DFT results

Formula	Symmetry	Functional	Formation energy per atom [eV/atom]
tetragonal Sc₂ZrRh₅B₂	P4/mbm, no. 127	r2SCAN	-0.9
tetragonal HfMnPd₁₄	P4/mmm, no. 123	r2SCAN	-0.3
cubic Zn₄Ge₄SbAs₇	F-43m, no. 216	r2SCAN	-0.1
triclinic Mg₃ZnGe₂Si₂O₁₂	P1, no. 1	MACE-MPA-0+D3(BJ) (machine-learned potential)	-2.6